Computed values

| compound | space group | case | theory | remark | result |
|---|---|---|---|---|---|
| Ba4RhCu2Zn | P-6m2 | - | r²SCAN+rVV10 | - | Vzz at the Rh nucleus 5.77 ×10²¹ V/m²; electric field gradient asymmetry η at the rhodium nucleus 0.00; Vzz at the Zn nucleus 4.51 ×10²¹ V/m²; electric field gradient asymmetry η at the zinc nucleus 0.00; unsigned quadrupole coupling constant (QCC) of Zn 13.3 MHz; highest nuclear quadrupole resonance frequency of zinc 3.99 MHz |
| Ag3PtY4 | Im-3m | - | r2SCAN | - | ρph(300 K) along the best-conducting direction (r2SCAN) 21.60 μΩ-cm; ratio of the largest to the smallest principal resistivity calculated with r2SCAN 1.00; phonon-limited resistivity at 77 K from the Ziman formula (r2SCAN) 4.75 μΩ-cm; r2SCAN phonon-limited TCR at 300 K 0.342 % per K; electron transport lifetime τtr at 300 K (Drude model, r2SCAN) 9.0 fs; plasma energy ħω_p (r2SCAN) 5.02 eV |
| C3MoTaTi | P3m1 | under 4 GPa pressure | PET-OMat-S (machine-learned potential) | - | volume 10 Å³/atom |
| hexagonal V2AlC(0001) on cubic Rb3AuO(110) | - | - | r²SCAN+rVV10 | - | shortest nearest-neighbour distance across the interface 3.30 Å; interfacial dipole 3.22 eV |
| SrLaPd2Ge4 | Amm2 | - | r2SCAN | - | 450 nm reflectance 46 %; 550 nm reflectance 45 %; 633 nm reflectance 49 %; 650 nm reflectance 49 % |
| AgBr12Cu5 | P-1 | - | r²SCAN+U+rVV10 | - | distance to the convex hull 4 meV per atom; crystal density 5.01 g/cm³ |
| Ga2Se3 | C2/m | - | r²SCAN+rVV10 and r²SCAN | - | frequency of the strongest IR mode 159 cm-1; infrared intensity IIR of the strongest IR-active phonon 372 km/mol; IR intensity summed over all modes 980 km/mol; highest LO frequency of the IR-active modes 304 cm-1 |
| PdRh2V | P4/mmm | - | r2SCAN | - | ρλ along the worst axis 8.82 ×10⁻¹⁶ Ω m² |
| AgB2KLaNaO6 | P21/c | temperature: 300 | r2SCAN | - | r2SCAN BTE lattice thermal conductivity along c at 300 K 0.86 W m⁻¹ K⁻¹ |
| Ga5GeRh6 | Cmmm | - | r2SCAN | - | plasma frequency 5.28 eV; rms Fermi velocity ⟨v_F²⟩^(1/2) 6.45 ×10⁵ m/s; bulk resistivity × electron mean free path 12.1 ×10⁻¹⁶ Ω m²; plasma frequency along the direction where it is lowest 4.60 eV; maximum plasma frequency 6.42 eV; ρλ along the most favorable axis 7.71 ×10⁻¹⁶ Ω m² |
| PF3 | Ama2 | at 1.5 GPa | rVV10 | without LO-TO splitting | top zone-centre optical mode 775 cm-1 |
| InMg2Pd3 | P-3m1 | - | r2SCAN | - | ρλ along the worst axis 11.7 ×10⁻¹⁶ Ω m² |